We ran WC on Sc$_{2}$VC$_{2}$ in No. 15 and found that its volume is 13.3 Å3/atom.